Calculated properties

DFT-r2SCAN gives La<sub>3</sub>Ag<sub>4</sub>Zn<sub>4</sub> [Immm] a states at the Fermi level of 0.80 per eV per atom.

DFT-r2SCAN gives Y6PdSe3S2 [C2/m] a states at the Fermi level of 0.41 per eV per atom.

DFT-r2SCAN gives Ce<sub>6</sub>B<sub>2</sub>C<sub>3</sub>Br<sub>3</sub> [P2/m] a states at the Fermi level of 0.46 per eV per atom.

r2SCAN+rVV10 predicts that Pr<sub>3</sub>AlN [Pm-3m] has a states at the Fermi level of 0.36 per eV per atom.

DFT-r2SCAN gives CaIr<sub>2</sub>Al<sub>5</sub> [Immm] a states at the Fermi level of 0.42 per eV per atom.

DFT-r2SCAN predicts that Ba<sub>2</sub>Pt<sub>3</sub>RuO<sub>12</sub> [R-3m] has a states at the Fermi level of 0.34 per eV per atom.

DFT-r2SCAN predicts that CaSc<sub>3</sub>Al<sub>8</sub> [P3m1] has a states at the Fermi level of 0.63 per eV per atom.

r2SCAN+rVV10 predicts that Ag<sub>2</sub>MgAlTe<sub>4</sub> [I-4] has a states at the Fermi level of 0.86 per eV per atom.

DFT-r2SCAN predicts that MgHf<sub>8</sub> [I4/mmm] has a states at the Fermi level of 0.74 per eV per atom.

DFT-r2SCAN predicts that YPbSn [Cmcm] has a states at the Fermi level of 0.42 per eV per atom.

DFT-r2SCAN gives Zr2Mn2C3 [C2/m] a states at the Fermi level of 0.095 per eV per atom.

DFT-r2SCAN gives La<sub>2</sub>GeSi<sub>3</sub> [Pmm2] a states at the Fermi level of 0.60 per eV per atom.